Calculated properties

- Ni<sub>2</sub>PdF<sub>6</sub> (#136), temp. 300 K: r2SCAN+U frequency below which heat is carried in 100 nm grains (50%) 86 cm-1, frequency below which heat is carried in 100 nm grains (90%) 187 cm-1
- Ge2O3F2 (P-1), at 300 K: r²SCAN frequency below which heat is carried in 100 nm grains (50%) 109 cm-1, frequency below which heat is carried in 100 nm grains (90%) 280 cm-1
- Rb<sub>2</sub>Ti<sub>6</sub>O<sub>13</sub> (#12), temp. 600 K: r²SCAN frequency below which heat is carried in 100 nm grains (50%) 92 cm-1, frequency below which heat is carried in 100 nm grains (90%) 367 cm-1
- MgSiTeO6 (P-31c), at 600 K: r²SCAN frequency below which heat is carried in 100 nm grains (50%) 120 cm-1, frequency below which heat is carried in 100 nm grains (90%) 313 cm-1
- Er<sub>2</sub>SiO<sub>4</sub>S (#64), temp. 300 K: r²SCAN frequency below which heat is carried in 100 nm grains (50%) 61 cm-1, frequency below which heat is carried in 100 nm grains (90%) 268 cm-1
- ZrV<sub>2</sub>Se<sub>4</sub> (#8), temp. 600 K: r²SCAN frequency below which heat is carried in 100 nm grains (50%) 63 cm-1, frequency below which heat is carried in 100 nm grains (90%) 134 cm-1
- CaNb<sub>2</sub>O<sub>3</sub>(PO<sub>4</sub>)<sub>2</sub> (#15), temp. 300 K: r²SCAN frequency below which heat is carried in 100 nm grains (50%) 83 cm-1, frequency below which heat is carried in 100 nm grains (90%) 319 cm-1
- ZnInGaTe2Se2 (P1), at 600 K: r2SCAN+rVV10 frequency below which heat is carried in 100 nm grains (50%) 36 cm-1, frequency below which heat is carried in 100 nm grains (90%) 68 cm-1
- CaMgF<sub>4</sub> (#15), temp. 600 K: r²SCAN frequency below which heat is carried in 100 nm grains (50%) 96 cm-1, frequency below which heat is carried in 100 nm grains (90%) 318 cm-1
- CuMg2InSe4 (Cm), at 300 K: r2SCAN+rVV10 frequency below which heat is carried in 100 nm grains (50%) 48 cm-1, frequency below which heat is carried in 100 nm grains (90%) 95 cm-1
- AgCuGaF<sub>6</sub> (#15), temp. 300 K: r²SCAN frequency below which heat is carried in 100 nm grains (50%) 48 cm-1, frequency below which heat is carried in 100 nm grains (90%) 210 cm-1
- ferroelectric Sn<sub>2</sub>P<sub>2</sub>S<sub>6</sub>, temp. 300 K: r2SCAN+rVV10 frequency below which heat is carried in 100 nm grains (50%) 27 cm-1, frequency below which heat is carried in 100 nm grains (90%) 94 cm-1
- Ge(PO<sub>4</sub>)F (#62), temp. 300 K: r²SCAN frequency below which heat is carried in 100 nm grains (50%) 103 cm-1, frequency below which heat is carried in 100 nm grains (90%) 313 cm-1
- RbBe<sub>2</sub>F<sub>5</sub> (#5), temp. 300 K: r²SCAN frequency below which heat is carried in 100 nm grains (90%) 500 cm-1
- RbV(SO<sub>4</sub>)<sub>2</sub> (#148), temp. 300 K: r2SCAN+U frequency below which heat is carried in 100 nm grains (50%) 76 cm-1, frequency below which heat is carried in 100 nm grains (90%) 340 cm-1
- CaSc<sub>2</sub>VO<sub>6</sub> (#1), temp. 600 K: r2SCAN+U frequency below which heat is carried in 100 nm grains (50%) 82 cm-1, frequency below which heat is carried in 100 nm grains (90%) 252 cm-1
- orthorhombic ZnSb (#61), temp. 300 K: r²SCAN frequency below which heat is carried in 100 nm grains (50%) 36 cm-1, frequency below which heat is carried in 100 nm grains (90%) 74 cm-1
- Ti2Ni2AlSb (I-42d), at 300 K: r²SCAN frequency below which heat is carried in 100 nm grains (50%) 91 cm-1, frequency below which heat is carried in 100 nm grains (90%) 205 cm-1
- Cs<sub>3</sub>Ca<sub>2</sub>MgCl<sub>9</sub> (#164), temp. 300 K: r2SCAN+rVV10 frequency below which heat is carried in 100 nm grains (50%) 73 cm-1, frequency below which heat is carried in 100 nm grains (90%) 232 cm-1
- Ba3ZrIr2O9 (P63/mmc), at 600 K: r²SCAN frequency below which heat is carried in 100 nm grains (50%) 64 cm-1, frequency below which heat is carried in 100 nm grains (90%) 274 cm-1
- Sr<sub>2</sub>Bi<sub>2</sub>O<sub>2</sub>Te<sub>3</sub> (#12), temp. 600 K: r2SCAN+rVV10 frequency below which heat is carried in 100 nm grains (50%) 40 cm-1, frequency below which heat is carried in 100 nm grains (90%) 138 cm-1
- ordered Mg<sub>0.5</sub>Zn<sub>0.5</sub>SiAs<sub>2</sub> (#82), temp. 300 K: r²SCAN frequency below which heat is carried in 100 nm grains (50%) 66 cm-1, frequency below which heat is carried in 100 nm grains (90%) 153 cm-1
- Ba<sub>2</sub>CuZn<sub>2</sub>P<sub>3</sub> (#194), temp. 300 K: r²SCAN frequency below which heat is carried in 100 nm grains (50%) 67 cm-1, frequency below which heat is carried in 100 nm grains (90%) 109 cm-1
- Ru<sub>2</sub>HfSi (#225), temp. 300 K: r²SCAN frequency below which heat is carried in 100 nm grains (50%) 125 cm-1, frequency below which heat is carried in 100 nm grains (90%) 222 cm-1
- Ba4Ga4SnSe12 (P-421c), at 600 K: r2SCAN+rVV10 frequency below which heat is carried in 100 nm grains (50%) 30 cm-1, frequency below which heat is carried in 100 nm grains (90%) 75 cm-1
- SrTi(PO<sub>4</sub>)<sub>2</sub> (#15), temp. 300 K: r²SCAN frequency below which heat is carried in 100 nm grains (50%) 79 cm-1, frequency below which heat is carried in 100 nm grains (90%) 393 cm-1
- CaLaFeTaO<sub>6</sub> (#7), temp. 300 K: r2SCAN+U frequency below which heat is carried in 100 nm grains (50%) 59 cm-1, frequency below which heat is carried in 100 nm grains (90%) 280 cm-1
- LaCrSe<sub>3</sub> (#62), temp. 600 K: r²SCAN frequency below which heat is carried in 100 nm grains (50%) 63 cm-1, frequency below which heat is carried in 100 nm grains (90%) 125 cm-1
- Sr<sub>3</sub>MnAs<sub>3</sub> (#62), temp. 300 K: r2SCAN+rVV10 frequency below which heat is carried in 100 nm grains (50%) 50 cm-1, frequency below which heat is carried in 100 nm grains (90%) 104 cm-1
- YWN<sub>3</sub> (#40), temp. 600 K: r²SCAN frequency below which heat is carried in 100 nm grains (50%) 82 cm-1, frequency below which heat is carried in 100 nm grains (90%) 361 cm-1
- 4H-SnSe2 (P63mc), at 300 K: r2SCAN+rVV10 frequency below which heat is carried in 100 nm grains (50%) 67 cm-1, frequency below which heat is carried in 100 nm grains (90%) 126 cm-1
- MgBe<sub>2</sub>Se<sub>3</sub> (#9), temp. 600 K: r²SCAN frequency below which heat is carried in 100 nm grains (50%) 75 cm-1, frequency below which heat is carried in 100 nm grains (90%) 157 cm-1